Calculated properties

## In2NbO3 [Cmcm]
r²SCAN results
unit cell volume: 429.1 Å³
number of formula units Z: 4
volume per atom: 17.88 Å³